Computed values

tetragonal PtIrGd (P4_122) / r2SCAN / total spin moment 7.16 μB/formula unit
NdNi4In (F-43m) / PBEsol+SOC (remark: other calculations of this phase find no net moment) / total spin moment 2.77 μB/formula unit
orthorhombic NiRh2Cs2S4 (Fmmm) / PBEsol (remark: another spin order may be lower) / total spin moment 0.50 μB/formula unit
low-temperature orthorhombic NiLa2O4 / N12 (remark: other calculations of this phase find no net moment) / total spin moment 0.53 μB/formula unit